Calculated properties

compound  symmetry  case  functional  harmonic heat capacity at 298 K by r2SCAN [J/(mol K)]  experiment
KGa3  I-4m2, tetragonal  element: K  r²SCAN, harmonic, at constant volume  96.0  -
B6P  Cmce  -  r²SCAN, harmonic, at constant volume  79.1  -
Li4Au2InSn  P-4m2, tetragonal  -  r²SCAN, harmonic, at constant volume  182.4  -
Si7N8  Imm2, orthorhombic  -  r²SCAN, harmonic, at constant volume  210  -
indium germanate (In2Ge2O7)  Fd-3m, cubic  -  r²SCAN, harmonic, at constant volume  202  -
Ag2CdSiTe4  I-4, tetragonal  -  r²SCAN, harmonic, at constant volume  191.2  -
Pb15NiS32  I4  -  r²SCAN, harmonic, at constant volume  1114  -
hafnon (hafnium silicate) (HfSiO4)  -  element: O  r²SCAN+rVV10, harmonic, at constant volume  99.0  -
Pd2SnS12  P1, triclinic  -  r²SCAN+rVV10, harmonic, at constant volume  328  -
barium metatantalate (BaTa2O6)  P63/mcm, hexagonal  -  r²SCAN, harmonic, at constant volume  171.0  -
Ti2Si  P-62m, hexagonal  -  r²SCAN, harmonic, at constant volume  64.8  -
Ca2PtO4  Cmmm, orthorhombic  -  r²SCAN, harmonic, at constant volume  135.8  -
CoNiBe2  Fm-3m, cubic  -  r²SCAN, harmonic, at constant volume  75.6  -
AgCuZnSnTe4  I-4, tetragonal  -  r²SCAN, harmonic, at constant volume  193.6  -
Ba2LaAs2Cl  P-3m1, trigonal  -  r²SCAN, harmonic, at constant volume  146.4  -
BaLaPd4Ge2Si2  P4/mmm, tetragonal  -  r²SCAN, harmonic, at constant volume  238  -
AgBeCdInPo4  I-4, tetragonal  -  r²SCAN, harmonic, at constant volume  191.2  -
Nb4N5  I4/m, tetragonal  -  r²SCAN, harmonic, at constant volume  167.4  -
Ca3N  R-3c, rhombohedral  -  r²SCAN+rVV10, harmonic, at constant volume  89.6  -
TiMo2N4  Pnnm, orthorhombic  -  r²SCAN, harmonic, at constant volume  117.6  -
BeGa2O4  I-42d, tetragonal  -  r²SCAN, harmonic, at constant volume  116.9  -
apatite calcium fluoride phosphate (Ca5(PO4)3F)  -  -  r²SCAN, harmonic, at constant volume  368  heat capacity 751.86 J/(mol K) for Ca10(PO4)6F2 (fluorapatite, 298 K)
LiYMgWN4  Pc, monoclinic  -  r²SCAN, harmonic, at constant volume  145.6  -
Rh3B2  R-3c  -  r²SCAN, harmonic, at constant volume  100.5  -